Calculated properties

Task: estimate the GGA-PBE result for orthorhombic B1 Cl4 K1 [Pmn2₁, no. 31].
Answer: total spin moment 0.00 μB per formula unit

Task: estimate the HSE06+D3 result for tetragonal F2 Ga1 H1 [P4/nmm, no. 129].
Answer: total spin moment 0.00 μB per formula unit